According to r²SCAN with HSE06 band edges, an In_Cu center in Cu₂InBSe₄ (space group I-4, #82) (site 2c at 0 0.5 0.25, in the growth that favours it most) has a formation energy (charge +2, Fermi level at VBM) of 0.50 eV, a formation energy (charge +1, Fermi level at VBM) of 1.50 eV, a formation energy (charge 0, Fermi level at VBM) of 2.52 eV, a formation energy (charge -1, Fermi level at VBM) of 4.42 eV and a formation energy (charge -2, Fermi level at VBM) of 6.08 eV. According to r²SCAN with HSE06 band edges, interstitial O in delafossite AgAlO2 (space group R-3m) (in equilibrium with the phases into which the crystal would decompose) (remark: further charges may be stable) has a formation energy (charge 0, Fermi level at VBM) of 3.60 eV, a formation energy (charge -1, Fermi level at VBM) of 5.88 eV and a formation energy (charge -2, Fermi level at VBM) of 8.21 eV. At the r²SCAN with HSE06 band edges level, interstitial H in Sc2In4O9 (space group P-3c1) (in the growth that favours it most) (remark: further charges may be stable) shows a formation energy (charge +1, Fermi level at VBM) of -1.81 eV and a formation energy (charge -1, Fermi level at VBM) of 6.09 eV. At the r²SCAN with HSE06 band edges level, Cl on O's site in In4Sn3O12 (space group P1) (site 1a at 0.48 0.63 0.17, in the growth that favours it most) (remark: further charges may be stable) shows a formation energy (charge 0, Fermi level at VBM) of 1.77 eV. At the r²SCAN with HSE06 band edges level, S on O's site in AgPO3 (space group P21/c) (site 4e at 0.12 0.49 0.67, in the growth that favours it most) shows a formation energy (charge 0, Fermi level at VBM) of 0.45 eV. According to r²SCAN+rVV10 with HSE06 band edges, a Beᵢ center in Cd₄BeSe₅ (space group I-4, #82) (in the growth that favours it most) (remark: further charges may be stable) has a formation energy (charge +2, Fermi level at VBM) of -0.88 eV, a formation energy (charge +1, Fermi level at VBM) of 1.01 eV and a formation energy (charge 0, Fermi level at VBM) of 2.97 eV. At the r²SCAN with HSE06 band edges level, a V_O center in La₂YRhO₆ (space group P2₁/c, #14) (site 4e at 0.15 0.04 0.26, in the growth that favours it most) (remark: further charges may be stable) shows a formation energy (charge +2, Fermi level at VBM) of 0.79 eV, a formation energy (charge +1, Fermi level at VBM) of 1.47 eV and a formation energy (charge 0, Fermi level at VBM) of 2.76 eV. According to r²SCAN+rVV10 with HSE06 band edges, a La_Hg center in cinnabar (HgS) (space group P3₂21, #154) (in the growth that favours it most) has a formation energy (charge +1, Fermi level at VBM) of -0.10 eV and a formation energy (charge -1, Fermi level at VBM) of 3.94 eV. According to r²SCAN with HSE06 band edges, a Li_Cd center in Cu₂CdGeTeS₃ (space group Cm, #8) (in the growth that favours it most) has a formation energy (charge 0, Fermi level at VBM) of 0.78 eV and a formation energy (charge -1, Fermi level at VBM) of 0.83 eV. According to r²SCAN with HSE06 band edges, a N_O center in barytocalcite Ba₀.₅Ca₀.₅CO₃ (site 4f at 0.35 0.54 0.11, in the growth that favours it most) has a formation energy (charge +1, Fermi level at VBM) of 1.75 eV, a formation energy (charge 0, Fermi level at VBM) of 2.61 eV and a formation energy (charge -1, Fermi level at VBM) of 5.32 eV. According to r²SCAN with HSE06 band edges, a V_Si center in BaSi₂O₂N₂ (space group Pbcn, #60) (in the growth that favours it most) has a formation energy (charge +4, Fermi level at VBM) of 2.33 eV, a formation energy (charge +3, Fermi level at VBM) of 3.73 eV, a formation energy (charge +1, Fermi level at VBM) of 5.86 eV, a formation energy (charge 0, Fermi level at VBM) of 7.61 eV, a formation energy (charge -1, Fermi level at VBM) of 10.50 eV and a formation energy (charge -2, Fermi level at VBM) of 13.51 eV. According to r²SCAN+rVV10 with HSE06 band edges, Tm vacancy in Na3Tm2InSe6 (space group C2/m) (in the growth that favours it most) (remark: further charges may be stable) has a formation energy (charge +3, Fermi level at VBM) of 0.44 eV, a formation energy (charge +2, Fermi level at VBM) of 0.74 eV, a formation energy (charge +1, Fermi level at VBM) of 1.10 eV, a formation energy (charge -1, Fermi level at VBM) of 3.31 eV, a formation energy (charge -2, Fermi level at VBM) of 4.08 eV and a formation energy (charge -3, Fermi level at VBM) of 5.30 eV. At the r²SCAN with HSE06 band edges level, interstitial H in ZnGa2SiAs4 (space group I-42m) (in the growth that favours it most) shows a formation energy (charge +1, Fermi level at VBM) of 1.18 eV and a formation energy (charge -1, Fermi level at VBM) of 2.68 eV. According to r²SCAN+rVV10 with HSE06 band edges, an Inᵢ center in Ba₃In₂P₄ (space group C2/c, #15) (in the growth that favours it most) (remark: further charges may be stable) has a formation energy (charge +3, Fermi level at VBM) of -0.29 eV, a formation energy (charge +2, Fermi level at VBM) of 0.39 eV, a formation energy (charge +1, Fermi level at VBM) of 1.04 eV, a formation energy (charge 0, Fermi level at VBM) of 2.44 eV and a formation energy (charge -1, Fermi level at VBM) of 4.04 eV. According to r²SCAN with HSE06 band edges, Ga on Al's site in GaAlF6 (space group R-3) (in the growth that favours it most) has a formation energy (charge 0, Fermi level at VBM) of 0.18 eV and a formation energy (charge -2, Fermi level at VBM) of 18.85 eV. At the r²SCAN+rVV10 with HSE06 band edges level, S on O's site in BiO(IO3) (space group Pca21) (site 4a at 0.15 0.7 0.23, in equilibrium with the phases into which the crystal would decompose) (remark: further charges may be stable) shows a formation energy (charge +3, Fermi level at VBM) of 4.09 eV, a formation energy (charge +2, Fermi level at VBM) of 4.80 eV, a formation energy (charge +1, Fermi level at VBM) of 7.35 eV and a formation energy (charge 0, Fermi level at VBM) of 8.67 eV. At the r²SCAN with HSE06 band edges level, Er on Cu's site in Er3CuSnS7 (space group P63) (in the growth that favours it most) shows a formation energy (charge +2, Fermi level at VBM) of -0.61 eV and a formation energy (charge 0, Fermi level at VBM) of 3.19 eV. At the r²SCAN with HSE06 band edges level, a V_Sr center in SrHg₂O₂Cl₂ (space group P2₁/c, #14) (in equilibrium with the phases into which the crystal would decompose) (remark: further charges may be stable) shows a formation energy (charge +2, Fermi level at VBM) of 2.26 eV, a formation energy (charge 0, Fermi level at VBM) of 4.12 eV, a formation energy (charge -1, Fermi level at VBM) of 5.32 eV and a formation energy (charge -2, Fermi level at VBM) of 6.75 eV. At the r²SCAN with HSE06 band edges level, a Cr_Zn center in YZn₃N₃ (space group P6₃/mmc, #194) (site 4f at 1/3 2/3 0.63, in equilibrium with the phases into which the crystal would decompose) shows a formation energy (charge +4, Fermi level at VBM) of -0.76 eV, a formation energy (charge +3, Fermi level at VBM) of -0.61 eV, a formation energy (charge +2, Fermi level at VBM) of -0.41 eV, a formation energy (charge +1, Fermi level at VBM) of 0.53 eV, a formation energy (charge 0, Fermi level at VBM) of 1.93 eV and a formation energy (charge -1, Fermi level at VBM) of 3.85 eV. At the r²SCAN+rVV10 with HSE06 band edges level, an Al_Be center in Cu₂BeSiTe₄ (space group I-42m, #121) (in the growth that favours it most) (remark: further charges may be stable) shows a formation energy (charge +1, Fermi level at VBM) of 0.19 eV. According to r²SCAN+rVV10 with HSE06 band edges, a Tm_Cd center in ordered Mg₀.₅Cd₀.₅Se (space group P3m1, #156) (in the growth that favours it most) has a formation energy (charge +1, Fermi level at VBM) of -0.65 eV and a formation energy (charge 0, Fermi level at VBM) of 1.68 eV. According to r²SCAN with HSE06 band edges, a Hᵢ center in Ca(SCN)₂ (space group C2/c, #15) (in the growth that favours it most) has a formation energy (charge +1, Fermi level at VBM) of -0.07 eV, a formation energy (charge 0, Fermi level at VBM) of 1.81 eV and a formation energy (charge -1, Fermi level at VBM) of 4.26 eV. At the r²SCAN+rVV10 with HSE06 band edges level, Sn on In's site in InAlSb2 (space group P-4m2) (in the growth that favours it most) (remark: further charges may be stable) shows a formation energy (charge +1, Fermi level at VBM) of -0.25 eV and a formation energy (charge -1, Fermi level at VBM) of 2.19 eV. According to r²SCAN with HSE06 band edges, Li on Zn's site in CdZn4Se5 (space group I-4m2) (site 4e at 0 0 0.39, in the growth that favours it most) has a formation energy (charge +1, Fermi level at VBM) of 1.30 eV, a formation energy (charge 0, Fermi level at VBM) of 1.03 eV and a formation energy (charge -1, Fermi level at VBM) of 1.11 eV. At the r²SCAN with HSE06 band edges level, a S_F center in tetragonal LaOF (space group P4/nmm, #129) (in the growth that favours it most) shows a formation energy (charge 0, Fermi level at VBM) of 2.65 eV and a formation energy (charge -1, Fermi level at VBM) of 4.32 eV. According to r²SCAN+rVV10 with HSE06 band edges, a V_Cd center in ordered Cd₀.₅Zn₀.₅Te (space group Cm, #8) (site 2a at 0.24 0 0.91, in the growth that favours it most) (remark: further charges may be stable) has a formation energy (charge +3, Fermi level at VBM) of 2.22 eV, a formation energy (charge +2, Fermi level at VBM) of 1.80 eV, a formation energy (charge 0, Fermi level at VBM) of 1.59 eV, a formation energy (charge -1, Fermi level at VBM) of 1.74 eV and a formation energy (charge -2, Fermi level at VBM) of 2.47 eV. According to r²SCAN with HSE06 band edges, a Pb_Bi center in BiGaTeO₆ (space group P312, #149) (in the growth that favours it most) has a formation energy (charge 0, Fermi level at VBM) of 0.91 eV and a formation energy (charge -1, Fermi level at VBM) of 1.92 eV. At the r²SCAN+rVV10 with HSE06 band edges level, a Ho_Y center in YCuTe₂ (space group P3m1, #156) (in the growth that favours it most) shows a formation energy (charge 0, Fermi level at VBM) of 0.05 eV. According to r²SCAN with HSE06 band edges, a P_Se center in CuAl₃P₂Se₂ (space group P-4m2, #115) (in the growth that favours it most) has a formation energy (charge 0, Fermi level at VBM) of 1.10 eV and a formation energy (charge -1, Fermi level at VBM) of 1.53 eV. At the r²SCAN with HSE06 band edges level, P on S's site in Nd10S19 (space group P42/n) (site 8g at 0.08 0.61 0.75, in the growth that favours it most) (remark: further charges may be stable) shows a formation energy (charge +1, Fermi level at VBM) of 1.19 eV and a formation energy (charge -1, Fermi level at VBM) of 2.00 eV. At the r²SCAN with HSE06 band edges level, a Ca_Bi center in Ca₂BiO₂(AsO₄) (space group Cmc2₁, #36) (in the growth that favours it most) shows a formation energy (charge -1, Fermi level at VBM) of 2.25 eV. According to r²SCAN with HSE06 band edges, Ca on Sr's site in Sr4CaO5 (space group I4/m) (in the growth that favours it most) has a formation energy (charge 0, Fermi level at VBM) of 0.15 eV.